Calculations on Cs2Mn3Se4 (Ibam, no. 72) with GGA-PBE yield a total moment μ_tot of 0.00 μB per formula unit.
Calculations on ScVI6 (P-31m) with vdW-DF-cx (remark: another spin order may be lower) yield a total moment μ_tot of 2.0 μB per formula unit.
Calculations on MnPdNi3 (C2) with GGA-PBEsol (remark: another spin order may be lower) yield a total moment μ_tot of 5.66 μB per formula unit.
Calculations on Ni12In6TaTe12 (P21/m, no. 11) with r2SCAN+rVV10 yield a total moment μ_tot of 0.00 μB per formula unit.